First-principles data

| compound | symmetry | method | result |
|---|---|---|---|
| hexagonal La7Ir5In6Ge3 | P-6 | r²SCAN | nearest-neighbour Ir–Ge distance 2.51 angstrom; nearest-neighbour Ir–In distance 2.78 angstrom; nearest-neighbour La–Ir distance 3.02 angstrom; nearest-neighbour La–Ge distance 3.15 angstrom |
| trigonal CsKPuF6 | P-31c | r²SCAN | nearest-neighbour Pu–F distance 2.16 angstrom; nearest-neighbour K–F distance 2.66 angstrom; nearest-neighbour Cs–F distance 3.03 angstrom |
| tetragonal LaNi2 | I41/amd | r²SCAN | NN Ni–Ni separation 2.33 angstrom; nearest-neighbour La–Ni distance 3.07 angstrom |
| monoclinic InSnSb | Cm | r²SCAN+rVV10 | nearest-neighbour Sn–Sb distance 2.96 angstrom; nearest-neighbour In–Sn distance 3.01 angstrom; nearest-neighbour In–Sb distance 3.03 angstrom |